- TiNiSb (space group F-43m, cubic): r²SCAN+rVV10 volume of the conventional unit cell 204.6 Å³, number of formula units Z 4
- D022 MoNi3: r2SCAN meta-GGA unit cell volume 92.44 Å³, number of atoms in the cell 8